Simulation summary

Compound  Symmetry  System  Functional  Result  experiment
Pr3WO6Cl3  P6_3/m  at 300 K  r2SCAN  upper cut-off frequency enclosing 50% of the integrated spectral thermal conductivity κ(ω) 52 cm^-1; upper cut-off frequency enclosing 90% of the integrated spectral thermal conductivity κ(ω) 215 cm^-1  -
orthorhombic Ru2Si3  -  -  r2SCAN  upper limit of the phonon spectrum 515 cm^-1; highest LO phonon frequency at Γ 515 cm^-1; mean vibrational frequency 279 cm^-1; θ_D (from mean phonon frequency) 535 K; max. phononic bandgap width 28 cm^-1; ZPVE 51.8 meV per atom  Ru2Si3 (phase not stated): Debye temperature 435 K (1.5 to 5 K)